With r2SCAN, we obtain for cubic ZrPdPtTl (F-43m) a ρ of 13.51 g/cc, an average nearest-neighbor distance of 2.878 Å, a unit-cell parameter a of 6.647 Å and an avg. NN distance at the Pt site (8 neighbors) of 2.878 Å.

With r2SCAN+U, we obtain for orthorhombic Zn3FeO4 (C222) a ρ of 5.52 g/cc, a formation energy with respect to competing phases of 321 meV/atom and a Fermi-level density of states of 0.02 per eV per atom.

Calculations on orthorhombic Pt7Cu5 (Pmm2) with r2SCAN+rVV10 yield a ρ of 17.04 g/cc, a formation energy with respect to competing phases of 35 meV/atom, a cohesive energy Ec of 5.42 eV per atom and a Fermi-level density of states of 0.71 per eV per atom.

With r2SCAN, we obtain for LaIrS (P213) a ρ of 9.72 g/cc and a cohesive energy Ec of 5.87 eV per atom.

With r2SCAN, we obtain for In2F3 (P21/c) a ρ of 4.97 g/cc, a formation energy with respect to competing phases of 81 meV/atom and a cohesive energy Ec of 3.65 eV per atom.

With r2SCAN, we obtain for rhombohedral Co2UN2 (R-3m) a ρ of 9.34 g/cc, a formation energy with respect to competing phases of 296 meV/atom, a cohesive energy Ec of 5.54 eV per atom and a Fermi-level density of states of 0.53 per eV per atom.

With r2SCAN+D3(BJ), we obtain for triclinic C14H4Br6N4 (P-1) a ρ of 2.779 g/cc, an average nearest-neighbor distance of 1.412 Å, a unit-cell parameter a of 6.161 Å, a unit-cell parameter b of 8.679 Å, a c of 9.138 Å and a mean first-shell distance ⟨R⟩ for the Br site of 1.947 Å.

Experimentally, Y (P63/mmc) has a density of 4469 kg/m³ (293 K) and a cohesive energy of 421.3 kJ/mol (enthalpy of atomization at 298 K). With r2SCAN, we obtain for fcc Y (Fm-3m) (no spin) a ρ of 4.44 g/cc, a cohesive energy Ec of 4.05 eV per atom and a Fermi-level density of states of 1.676 per eV per atom.

Calculations on non-crystalline AgSe (atomic ratio Ag:Se = 15:85) with r2SCAN+rVV10 (remark: a learned potential made the glass) yield a mass density of 5.152 g/cc, a Young's modulus (Y) of 20.869 GPa, an average CN of 2.850, a bond length (mean) of 2.538 Å and a ΔE_form of 0.081 eV per atom.

Calculations on monoclinic Mg3HfBe2B26 (C2) with r2SCAN+rVV10 yield a ρ of 3.43 g/cc, a formation energy with respect to competing phases of 96 meV/atom and a cohesive energy Ec of 5.89 eV per atom.

Calculations on non-crystalline Hf–Sc–Zr–O (22.8 at.% Hf, 6.9 at.% Sc, 4.8 at.% Zr and 65.5 at.% O) with r2SCAN+rVV10 (remark: a learned potential made the glass) yield a mass density of 7.887 g/cc, a Young's modulus (Y) of 143.334 GPa, a mean coordination of the cations of 6.288, a bond length (mean) of 2.106 Å and a ΔE_form of -3.737 eV per atom.

With PBEsol, we obtain for monoclinic Y2MnO5 (C2/m) a ρ of 5.16 g/cc and a formation energy with respect to competing phases of 24 meV/atom.

With r2SCAN+rVV10, we obtain for orthorhombic CsNaCuTaTe2Se2 (Ama2) a ρ of 4.84 g/cc, a formation energy with respect to competing phases of 47 meV/atom and a cohesive energy Ec of 3.94 eV per atom.

With r2SCAN, we obtain for Fe4Rh2O9 (P-3c1) a ρ of 6.23 g/cc, a formation energy with respect to competing phases of 15 meV/atom and a cohesive energy Ec of 5.08 eV per atom.

Calculations on orthorhombic NbMoSi (Fmmm) with r2SCAN yield a ρ of 7.850 g/cc, an average nearest-neighbor distance of 2.570 Å, a unit-cell parameter a of 5.042 Å, a unit-cell parameter b of 8.435 Å, a c of 8.632 Å and an avg. NN distance at the Nb site (15 neighbors) of 2.970 Å.

Calculations on non-crystalline In–Zn–Sn–O (25.5 at.% In, 12.5 at.% Zn, 3.8 at.% Sn and 58.2 at.% O) with r2SCAN+rVV10 (remark: a learned potential made the glass) yield a mass density of 6.59 g/cc.